Simulation summary

According to r²SCAN with HSE06 band edges, a native platinum interstitial in Li₂Pt(IO₃)₆ (#143) (Δμ from equilibrium with the host's decomposition products) (remark: further charges may be stable) has a formation energy in the +2 charge state with the Fermi level at the valence band maximum of 0.19 eV and a formation energy in the 0 charge state with the Fermi level at the valence band maximum of 4.79 eV.

At the HSE06 with spin–orbit coupling level, electrons in ZnC8O4F4·4H2O (P-1) (remark: The electrons are so heavy that they may hop rather than move in bands, which the calculation assumes) shows a thermopower at 600 K for a doping level of 1e+18 cm⁻³ of -731 uV/K, a thermopower at 600 K for a doping level of 1e+19 cm⁻³ of -533 uV/K, a thermopower at 600 K for a doping level of 1e+20 cm⁻³ of -334 uV/K and a thermopower at 600 K for a doping level of 1e+21 cm⁻³ of -130 uV/K.

According to DFT-r2SCAN, Ba₆PdAu₂ (#58) has a density of states at the Fermi energy of 0.63 per eV per atom.

At the r²SCAN+rVV10 level, NaTiW₃Si₈N₁₆ (#187) shows a theoretical energy band gap of 0.0 eV.

At the r²SCAN+rVV10 level, RbTbS₂ (#166) (300 K) shows a lattice thermal conductivity along the a axis within a single 100 nm grain of 3.9 W/mK, a lattice thermal conductivity κL of an individual 100 nm crystallite along the b axis of 3.9 W/mK and a grain-interior phonon thermal conductivity parallel to c at 100 nm grain size of 1.9 W/mK.

According to r²SCAN+rVV10, a film of hexagonal aluminum diboride (0001) on fcc gold (111), lattice match 2 has an interface separation energy of 2.88 J/m2, a minimum atom–atom distance between film and substrate of 2.44 Å and an interfacial contact potential of -0.636 eV.

According to DFT-r2SCAN, Sc₅Ir₆Al (#71) has an intraband plasma frequency of 2.19 eV, a vF,rms of 5.29 ×10⁵ m/s, a λ × ρ0 of 58.3 ×10⁻¹⁶ Ω m², a minimum plasma energy ħω_p of 2.06 eV, a highest plasma frequency ωp in any direction of 2.26 eV and a ρ0λ along the best axis of 56.8 ×10⁻¹⁶ Ω m².

At the DFT-r2SCAN level, Mn₂Pd₉Te (#123) shows a number of electrons in occupied 5p states per Te atom of 3.8 and a DOS-weighted average of E − EF over occupied Te 5p states of -5.39 eV.

According to DFT-r2SCAN, ZnPdRh2O6 (Cmmm) has a ρλ along the worst axis of 40.1 ×10⁻¹⁶ Ω m² and a degree of transport spin polarisation of -23 %.

When VPt3 (phase not stated) is measured, the ordered moment is 1 μB (for V, 1.7 K, atomically ordered). According to DFT-r2SCAN, VPt₃ (#221) has a near-Fermi-level density of states (DOS, window half-width ≈ 0.4 eV) of 0.877 states/eV per atom, a spin polarisation near the Fermi level of 56.40 % and a largest single-site spin moment (m_max) of 1.752 μ_B.

At the DFT-r2SCAN level, InGaO₃ II shows a ΔHf of -2.0 eV per atom.

At the r²SCAN+rVV10 level, K2Np2Se5 (Cmce) shows a ΔHf of -1.6 eV per atom.

According to r²SCAN+rVV10, K₃BiAs₆Se₁₂ (#147) has a modulus of the arsenic nuclear quadrupole coupling e²Qq/h of 122 MHz and a highest-frequency As NQR line of 61.2 MHz.

At the DFT-r2SCAN level, the 119Sn Mössbauer spectrum of SnV2(P2O7)2 (P1) shows a Sn Mössbauer isomer shift with respect to CaSnO₃ or SnO₂ of 4.43 mm/s, an electric quadrupole splitting at the tin nucleus of 0.83 mm/s, a Vzz at the Sn nucleus of 8.70 ×10²¹ V/m² and a tin electric field gradient (EFG) asymmetry parameter of 0.99.

According to rigid-ion Morse (force field), ordered Mg₀.₅Zn₀.₅O (#31) has a cell volume per atom of 12 Å³/atom.

At the DFT-r2SCAN level, Mg2Pd9Sn (P4/mmm) shows an average interband contribution to Im(ε) in the 800–2500 nm range of 50.

At the DFT-PBEsol level, the (110) surface of CrMnRuSb (F-43m) (8.6 Å film) (remark: doubtful) shows an average nearest-neighbour interatomic distance of 2.568 Å, a z_max − z_min of the slab's atomic positions of 7.231 Å and a minimum atomic pair distance r_min of 2.482 Å.

According to PBEsol+D3(BJ), a (11-20)-oriented surface of ordered InP₀.₇₅As₀.₂₅ (#156) (10.5 Å thick film) has a surface electron affinity (EA) of 4.0 eV.

At the DFT-r2SCAN level, Ti₃Se₃S (#176) shows a reflectance (λ = 450 nm) of 28 %, a reflectance (λ = 550 nm) of 37 %, a reflectance (λ = 633 nm) of 34 % and a reflectance (λ = 650 nm) of 35 %.

According to r²SCAN+rVV10, a film of hexagonal LaZn₅ (0001) on cubic zirconia (111) (remark: this method failed a lab check: work of separation) has an interface separation energy of 0.86 J/m2.

At the DFT-r2SCAN level, C14 Laves phase LuOs₂ shows a CIELAB lightness L* of 83, an a* value of 1, a color parameter b* of 4 and a C* value in CIELAB color space of 4.

At the DFT-HSE06 level, a neutral Au vacancy (site 4 of 4) in Au3CuSn4 (P-3m1) (48-atom cell) shows a near-Fermi-level density of states (DOS, window half-width ≈ 0.4 eV) of 0.317 states/eV per atom.

At the DFT-r2SCAN level, SrAuF₆ (#2) shows an electron DOS effective mass of 21 m_e, a conduction band effective density of states Nc at 300 K of 2.5e+21 cm^-3, an energy separation to the next conduction band of the same spin of 0.13 eV, a mh of 12 m_e, a density-of-states mass md* for holes of 17 m_e and an effective DOS Nv (T = 300 K) of 1.7e+21 cm^-3.

According to DFT-r2SCAN, Ca₇TaSi₂N₉ (#11) has a ΔHf of -1.4 eV per atom.

At the DFT-r2SCAN level, AgZnSn (#139) shows a shortest Zn–Zn distance of 2.63 Å, a dNN(Ag–Zn) of 2.72 Å and a shortest Sn–Sn distance of 3.09 Å.

At the DFT-r2SCAN level, orthorhombic Er₅Si₄ shows an intraband plasma frequency of 1.72 eV, a vF,rms of 1.94 ×10⁵ m/s, a λ × ρ0 of 35.2 ×10⁻¹⁶ Ω m², a minimum plasma energy ħω_p of 1.31 eV, a highest plasma frequency ωp in any direction of 1.91 eV and a ρ0λ along the best axis of 29.8 ×10⁻¹⁶ Ω m².

According to SOGGA, AgAu₃Hg₄Se₃S (#1) (remark: doubtful: the gap is so narrow that the bands may be inverted) has a directional harmonic mean hole mass ⟨1/mh*⟩⁻¹ of 0.231 m_e.

At the rev-vdW-DF2 level, AgHg₂InSe₄ (#121) (biaxial ε∥ = -1%, (001) plane) shows a lowest Γ-point phonon frequency excluding acoustic modes (imaginary reported as negative) of 11.01 cm^-1.

According to DFT-r2SCAN, FeIr₄Zn₂Sn (#123) has a ΔHf of -0.2 eV per atom.

At the r²SCAN+U level, hollandite RbCr₄O₈ shows a site-projected magnetic moment of Cr of 2.01 μ_B.

According to r²SCAN+rVV10, Ni2In-type rubidium sulfide has a Vzz at the S nucleus of 0.62 ×10²¹ V/m², a sulfur electric field gradient (EFG) asymmetry parameter of 0.00, a modulus of the sulfur nuclear quadrupole coupling e²Qq/h of 1.03 MHz and a highest-frequency S NQR line of 0.517 MHz.

According to HSE06 with spin–orbit coupling, valence-band holes in CuGeSiP₃ (#8) has a thermopower at 900 K for a doping level of 1e+18 cm⁻³ of -38 uV/K, a thermopower at 900 K for a doping level of 1e+19 cm⁻³ of 91 uV/K, a thermopower at 900 K for a doping level of 1e+20 cm⁻³ of 212 uV/K and a thermopower at 900 K for a doping level of 1e+21 cm⁻³ of 54 uV/K.